{"formula": "Bi2Mo3O12", "sg": "C2/c", "xc": "HSE", "computed VBM–CBM gap [eV]": 3.7, "lab value": "Bi2Mo3O12 (P21/c): band gap 2.88 eV"}
{"formula": "Ag4ZnPd3O8", "sg": "#12", "xc": "r²SCAN", "Poisson's coefficient ν": 0.41, "mass per unit volume [g/cm^3]": 7.50, "K [GPa]": 122, "B/G": 5.35}
{"formula": "InP", "xc": "an optimally tuned hybrid with spin-orbit coupling", "computed VBM–CBM gap [eV]": 1.4, "lab value": "band gap 1.35 eV (300 K)"}
{"formula": "LaAuSb2", "sg": "#129", "xc": "PBEsol + spin-orbit coupling", "unscreened plasma energy ħω_pl [eV]": 4.0, "Fermi-surface rms of the electron group velocity [×10⁶ m/s]": 0.60, "spin-summed density of states at the Fermi energy [per eV per atom]": 0.43, "electron-phonon coupling parameter λ_ep": 0.48, "transport EPC parameter": 0.63, "phonon energy ħω where cumulative λ_tr(ω) reaches λ_tr/2 [meV]": 11}